Calculated properties

monoclinic calcium ferrate(IV), (10-1) face, terminated by 2 O over O by r2SCAN meta-GGA => outer atoms move out from slab middle (O) -0.19 Å
TmPtSi (#62), (100) face, terminated by half a layer of Tm over Si, Pt, Pt, Si and 2 Tm by r2SCAN meta-GGA => outer atoms move out from slab middle (Tm) -0.30 Å
HgCd2S3 (#36), (100) face, terminated by CdS over HgS by r²SCAN+rVV10 => outer atoms move out from slab middle (Cd) -0.48 Å, outer atoms move out from slab middle (S) 0.18 Å
LaCo2B2 (#139), (001) face, terminated by half a layer of La over B by r2SCAN meta-GGA => outer atoms move out from slab middle (La) -0.35 Å